DFT results

Crystal	Symmetry	Method	Result
Bi₅Te₄	P3̄m1	optB86b-vdW	E_form -0.13 eV/atom
Pb₂Hg₄O(NO₃)₆	Fd3̄m	r2SCAN	volume per atom 15.1 Å³/atom
Ti₂CuZn₅	I4/mmm	r2SCAN	volume per atom 14.2 Å³/atom
BaAg₂ZnF₈	P1̄	r2SCAN and HSE06	ε_inf 2.71; lattice contribution to the permittivity ε_latt 4.72; refr. index 1.65; Δn 0.231; electronic zero-frequency reflectivity R(0) 0.060; electronic contribution to the polarizability 15.8 Å³ per formula unit
Ca₃PtAl₃Sn₂	P6̄2m	r2SCAN	Pt–Al nearest-neighbor distance 2.73 Å; Al–Sn nearest-neighbor distance 2.92 Å; Ca–Pt nearest-neighbor distance 2.98 Å
tetragonal Ca₄As₂O(001) on top of cubic Si(110), coincidence cell 3	-	r2SCAN+rVV10	W_sep 0.952 J/m2; shortest interatomic distance across the interface 2.57 Å; interfacial dipole energy -2.78 eV
B31 NiSi	-	r2SCAN	magnetization M 0.00 μB/atom
Fr₂NaTlF₆	Fm3̄m	PET-MAD-S 1.6 (machine-learned potential)	frequency of the lowest Γ-point optical mode (negative values denote imaginary frequencies) 36.64 cm-1